Computed values

Q: What does r2SCAN+rVV10 give for a Rb2PtCl6(111) [Fm-3m]/MnPS3(001) [C2/m] junction?
A: The interface separation energy is 0.25 J/m2, the minimum distance across the interface d<sub>min</sub> is 3.67 Å and the interfacial dipole energy is -0.04 eV.

Q: What does r2SCAN with HSE06 band edges give for an O vacancy defect in SrZr<sub>4</sub>(AsO<sub>4</sub>)<sub>6</sub> (space group R-3, No. 148) (site 18f at 0.01 0.18 0.09, in the growth that favours it most) (remark: further charges may be stable)?
A: The defect formation energy of the +2 charge state for E<sub>F</sub> at the valence band edge is -3.81 eV, the defect formation energy of the +1 charge state for E<sub>F</sub> at the valence band edge is -0.57 eV and the defect formation energy of the 0 charge state for E<sub>F</sub> at the valence band edge is 1.37 eV.

Task: estimate the DD-RSH-CAM result for Ni on Sr's site in cubic SrTiO3 (space group Pm-3m) (remark: The perfect crystal gains by a distortion that a defect or a carrier set off in another calculation, so it is probably unstable at 0 K, and these numbers are for the undistorted form).
Answer: structural relaxation energy after a defect of charge 0 captures a hole 1.15 eV and emission linewidth at 300 K for hole capture by the 0 charge state 0.65 eV

Q: What does r2SCAN+U give for Na<sub>2</sub>MnOsO<sub>6</sub> (space group I4/m, No. 87)?
A: The principal component of the electric field gradient at the sodium site is -0.88 ×10²¹ V/m², the EFG asymmetry parameter η at the Na site is 0.00, the magnitude of e²qQ/h at the Na site is 2.20 MHz, the position of the highest-frequency peak in the sodium NQR spectrum is 1.10 MHz and the EFG asymmetry parameter η at the Mn site is 0.00.

Q: What does r2SCAN+rVV10 give for Cs<sub>2</sub>HgO<sub>2</sub>(110) deposited on La<sub>2</sub>SiO<sub>5</sub>(10-1)?
A: The interface separation energy is 0.645 J/m2, the minimum distance across the interface d<sub>min</sub> is 2.29 Å and the interfacial dipole energy is -1.27 eV.

Q: What does r2SCAN+U give for Ca<sub>4</sub>Mn<sub>2</sub>O<sub>7</sub> (space group Cmce, No. 64) (at 300 K)?
A: The phonon thermal conductivity is 3.1 W m⁻¹ K⁻¹, the isotopically pure lattice thermal conductivity is 3.1 W m⁻¹ K⁻¹, the κ<sub>L</sub> at 100 nm grain size is 2.4 W m⁻¹ K⁻¹, the thermal diffusivity of the lattice is 1.2 mm²/s, the C<sub>V</sub> is 2.67 MJ/(m³ K) and the heat-capacity-weighted mean anharmonic linewidth relative to frequency (%) is 4.7.

Q: What does HSE06+D3 give for LiO<sub>2</sub>Cl (space group Cmcm, No. 63)?
A: The lowest optical-branch frequency at the BZ center (negative for an imaginary mode) is 51.30 cm^-1.

Task: estimate the DFT-PBEsol result for the TiPd<sub>4</sub>Ni<sub>3</sub>Ge<sub>4</sub>(001) surface (space group P-42m, No. 111) (6.4 Å film).
Answer: magnetic moment 0.00 μ_B/atom

Q: What does r2SCAN with HSE06 band edges give for Cl on O's site in BaMgO2 (space group P4/nmm) (site 2c at 0.25 0.25 0.66) (remark: further charges may be stable)?
A: The (+/0) donor level above the valence band is 4.17 eV and the (+/0) donor level below the conduction band is 0.02 eV.

Task: estimate the DFT-r2SCAN result for TaW (space group Fd-3m, No. 227) (at 300 K).
Answer: heat-carrier mean free path (median) 130 nm, median velocity of the phonons responsible for heat conduction 2.4 km s⁻¹ and median τ<sub>ph</sub> (heat carriers) 48 ps

Task: estimate the DFT-r2SCAN result for Sr4La4Al6WSiO24 (space group Cmmm).
Answer: formation energy from the elements -3.35 eV atom⁻¹

Task: estimate the mBEEF result for NbTa<sub>2</sub>Fe<sub>3</sub> (space group P4/mmm, No. 123).
Answer: mean atomic volume 14.1 Å3/atom

Task: estimate the HSE06+BSE result for SrO<sub>4</sub>Cl<sub>2</sub> (space group Ccce, No. 68).
Answer: E<sub>b</sub>^exc of the direct-exciton ground state 2.542 eV

Task: estimate the GW (G0W0@r2SCAN) result for CdSe (space group P6<sub>3</sub>mc, No. 186).
Answer: calculated minimum direct band gap 1.76 eV, quasiparticle renormalization factor Z at the VBM 0.77, QP weight at the CBM 0.80, calculated E<sub>g</sub> (with SOC) 1.64 eV and calculated spin-orbit-corrected direct band-gap energy 1.64 eV
In experiments on CdSe (phase not stated), the band gap is 1.7 eV (n-type electrode). In experiments on CdSe (α, P63mc), the band gap is 1.74 eV (298 K).

Task: estimate the r2SCAN with HSE06 band edges result for a native O interstitial in BaTe<sub>4</sub>O<sub>9</sub> (space group C2/c, No. 15) (remark: further charges may be stable).
Answer: (0/2-) transition level above the valence band 2.11 eV and (0/2-) transition level below the conduction band 2.19 eV

Task: estimate the GLLB-SC result for Zn6S2Te3Se (space group P1) (at 1 GPa).
Answer: CBM effective mass 0.13 m_e

Q: What does DFT-r2SCAN give for the MoSi(100) surface (space group P4/nmm, No. 129) (top layer half a layer of MoSi, then MoSi)?
A: The workfunction is 4.32 eV.

Q: What does HSE06 + SOC give for n-type conduction in Sb<sub>2</sub>SeS<sub>2</sub> (space group R-3m, No. 166)?
A: The 300 K Seebeck coefficient when doped to 1e+18 carriers per cubic centimeter is -362 μV/K, the 300 K Seebeck coefficient when doped to 1e+19 carriers per cubic centimeter is -181 μV/K and the 300 K Seebeck coefficient when doped to 1e+20 carriers per cubic centimeter is -51 μV/K.

Task: estimate the DFT-PBEsol result for HfIrGa (space group P-62m).
Answer: rigidity modulus 84 GPa and tensile modulus 220 GPa

Q: What does r2SCAN + SOC give for HgCdTe<sub>2</sub> (space group P-4m2, No. 115) (remark: The undoped crystal's own electrons and holes change the coefficient by 10 μV/K or more up to 10¹⁸ per cm³ at 300 K, up to 10¹⁹ at 600 K and up to 10¹⁹ at 900 K, and the second set's often at heavier doping and lower temperature too. Those values, of which some even have their sign reversed, hang on the gap, and on giving electrons and holes the same relaxation time. r2SCAN usually makes a gap too narrow. HSE06 gives these bands a gap of 0.45 eV)?
A: The intrinsic a-axis thermopower at 300 K is -129 μV/K, the intrinsic a-axis thermopower at 600 K is -92 μV/K, the intrinsic a-axis thermopower at 900 K is -79 μV/K, the undoped thermopower at 300 K with ∇T along c is -128 μV/K, the undoped thermopower at 600 K with ∇T along c is -91 μV/K and the undoped thermopower at 900 K with ∇T along c is -78 μV/K.

Task: estimate the DFT-r2SCAN result for CaInGa (space group C2/m).
Answer: plasma energy ħω_p 3.74 eV, Fermi velocity v<sub>F</sub> (rms) 5.92 ×10⁵ m/s, resistivity–mean free path product (ρλ) 22.0 ×10⁻¹⁶ Ω m², lowest plasma frequency ω<sub>p</sub> 2.91 eV, highest plasma frequency ω<sub>p</sub> in any direction 4.34 eV and resistivity × MFP along the best axis 16.7 ×10⁻¹⁶ Ω m²

Task: estimate the PBEsol+DMFT at 600 K with a fixed double counting, paramagnetic result for L10 CrPt.
Answer: gap in the paramagnetic DMFT spectral function 0.0 eV, instantaneous on-site magnetic moment m<sub>inst</sub> (DMFT) 3.797 μB and long-lived local magnetic moment (DMFT) 3.56 μB

Task: estimate the r2SCAN+rVV10 result for amorphous Si21Ag15Te56Se8 (remark: a learned potential made the glass; this method failed its lab check; its conductivities tend to be low).
Answer: Allen-Feldman thermal conductivity at 300 K 0.145 W m⁻¹ K⁻¹ and α(300 K) 0.113 mm²/s

Q: What does DFT-r2SCAN give for MgIrIn (space group Fddd, No. 70)?
A: The electronic density of states N(E<sub>F</sub>) with SO coupling is 0.37 per eV per atom.

Q: What does DFT-r2SCAN give for Ti<sub>3</sub>NiAl<sub>2</sub>N (space group Fd-3m, No. 227) (remark: without LO-TO splitting)?
A: The maximum zone-center phonon frequency (no LO-TO splitting) is 549 cm^-1.

Task: estimate the r2SCAN+SOC result for Zr<sub>4</sub>SbC<sub>2</sub>As (space group P-6m2, No. 187) (remark: doubtful: the average over energy may be far from the value at the Fermi level itself, and can even change the other way).
Answer: near-Fermi-level density of states (DOS, window half-width ≈ 0.2 eV) 0.517 states/eV per atom

Q: What does DFT-HSE06 give for BaSrGaSbO<sub>6</sub> (space group F-43m, No. 216)?
A: The formation energy from the elements is -2.25 eV atom⁻¹.

Task: estimate the r2SCAN+rVV10 with HSE06 band edges result for Ni(111) on top of KTbS<sub>2</sub>(0001) (remark: this method failed a lab check: a barrier's change between two metals on one substrate; 4f levels left out).
Answer: n-type Schottky barrier height 2.90 eV and p-type Schottky barrier height 0.243 eV

Q: What does r2SCAN+rVV10 with HSE06 band edges give for a Sn(100) coating on YF<sub>3</sub>(010)?
A: The n-type Schottky barrier height is 3.77 eV.

Q: What does r2SCAN+rVV10 give for ScCl<sub>5</sub> (space group P2/m, No. 10)?
A: The scandium 3d occupation number per atom is 1.5, the chlorine 3p occupation number per atom is 5.2 and the chlorine 3p band centre (filled states only, valence band top at zero) is -2.35 eV.

Q: What does DFT-r2SCAN give for LaZrGe<sub>3</sub> (space group P6<sub>3</sub>/mmc, No. 194)?
A: The real part of the dielectric function at 633 nm is 9.4 and the imaginary relative permittivity (2nk) at 633 nm is 22.

Task: estimate the DFT-r2SCAN result for ScVNO (space group P4/mmm, No. 123).
Answer: magnetic moment 0.00 μ_B/atom